First-principles data

compound; symmetry; system; method; remark; result
Sr₂SSe; P4/mmm; -; DFT-HSE06; -; computed band gap 3.26 eV
CuLaRbO₃; C2/m; -; r2SCAN+U; -; cell volume per atom 16.4 Å³/atom
HfTi2Cr3Ge3; Pnma; (011) surface; DFT-r2SCAN; -; vacuum work function 4.18 eV
RuSc₆N₄; I4/mmm; -; DFT-r2SCAN; -; bulk modulus B_0 170 GPa
PdCoLa₂N; P4/mmm; -; DFT-r2SCAN; -; "plasma frequency 3.10 eV; RMS Fermi velocity 4.61 ×10⁵ m/s; interconnect figure of merit ρλ 24.8 ×10⁻¹⁶ Ω m²; min. plasma freq. 2.89 eV; Drude plasma energy (maximum over directions) 3.48 eV; ρλ along the most favorable axis 20.4 ×10⁻¹⁶ Ω m²"
FrCuInF6; Imma; -; DFT-r2SCAN; -; "3d orbital population per Cu atom (occupied states) 9.1; normalized first moment of the occupied Cu 3d projected density of states about the VBM -2.13 eV; 5s orbital population per In atom (occupied states) 0.4; normalized first moment of the occupied In 5s projected density of states about the VBM -6.93 eV; 5p orbital population per In atom (occupied states) 0.5; normalized first moment of the occupied In 5p projected density of states about the VBM -5.37 eV"
Cu₄BeS₄Te; R3m; -; HSEsol; -; average DOS within approximately ±0.2 eV of the Fermi level 0.421 states/eV per atom
Cs3AlTe3; P21/c; -; r2SCAN+rVV10; -; m_e* 0.95 m₀
Fe6Ga2B; P-62m; -; DFT-r2SCAN; -; "shear modulus μ 78 GPa; elastic modulus 202 GPa"
MgIn2; P2/m; -; DFT-r2SCAN; -; Mg-site V_zz -0.03 ×10²¹ V/m²
SrGa2Se2S2; Cccm; -; r2SCAN and r2SCAN+rVV10; -; "electronic contribution to the dielectric constant 5.32; ionic dielectric constant ε_ion 3.92; refractive index 2.31; optical birefringence 0.339; reflectivity below the band gap 0.156; electronic polarizability volume 24.7 Å³ per formula unit"
SrOCl; C2/m; on the lattice of CaOCl; HSE06+BSE; -; binding energy of the lowest Q = 0 exciton 2.956 eV
InMgAgSe₃; Cm; mobile holes (h⁺); HSE06 + SOC; -; "maximum power factor per unit relaxation time (PF/τ) at 300 K 13 ×10¹⁰ W/(m K² s); maximum power factor per unit relaxation time (PF/τ) at 600 K 25 ×10¹⁰ W/(m K² s); maximum power factor per unit relaxation time (PF/τ) at 900 K 34 ×10¹⁰ W/(m K² s)"
Lu2Si2O7; C2/m; Mg on Lu's site; r2SCAN with HSE06 band edges; further charges may be stable; "acceptor ionization energy (0/-1) 1.60 eV; (0/-1) thermodynamic transition level below the conduction band edge 4.94 eV"
Ca₅S₄Se; C2/m; +1.5% shear strain between [001] and [010]; DFT-HSE06; -; "computed minimum direct band gap 3.747 eV; total energy per atom referenced to zero strain 0.775 meV per atom; τ 0.692 GPa"
Nb₂Ca₄O₉; P1; -; DFT-r2SCAN; -; m_e* 2.00 m₀
MoWTe₂Se₂; P6̄m2; -; r2SCAN+rVV10; -; "shear modulus μ 33.8 GPa; elastic modulus 81.3 GPa; Poisson ratio (ν) 0.20; density 8.33 g cm⁻³; bulk modulus B 36.5 GPa; universal anisotropic index 3.1"
RbTaF6; Fm-3m; -; SevenNet-l3i5 (machine-learned potential); -; "VRH shear modulus G 3.14 GPa; Young's modulus E in the Hill approximation 8.58 GPa; c11 28.59 GPa; c12 1.47 GPa; c44 0.39 GPa; isotropic Poisson ratio (VRH) 0.364"
Cs₂MnSO₄F₃; P2₁/c; -; r2SCAN+U; -; effective hole mass along a direction 3° from the a axis 3.1 m₀
IrCo8; I4/mmm; -; SevenNet-0 (machine-learned potential); without LO-TO splitting; maximum zone-center phonon frequency (no LO-TO splitting) 249 1/cm
PtBr2Cl2; Cmmm; -; DFT-HSE06; -; "computed E_g^dir 1.82 eV; computed fundamental gap including spin–orbit effects 1.60 eV; computed minimum direct band gap with spin-orbit coupling 1.83 eV"
C₈H₁₄CdO₁₂; P1̄; -; r2SCAN+rVV10; -; "convex hull distance ΔE_hull 124 meV per atom; cohesive energy 4.57 eV per atom; density 2.17 g cm⁻³"
Nb₄Na₂O₁₁; R3̄c; -; r2SCAN shifted to the HSE06 gap; -; "n_⊥c (λ = 589 nm) 2.30; n (E ∥ c, λ = 589 nm) 2.41"
Cs₄P₂Se₆·4H₂O; Pnnm; -; DFT-r2SCAN; -; "P-site V_zz 0.47 ×10²¹ V/m²; η_Q(P) 0.23; O-site V_zz -13.8 ×10²¹ V/m²; η_Q(O) 0.85; magnitude of the O quadrupole coupling constant 8.52 MHz; highest NQR transition frequency for O 2.31 MHz"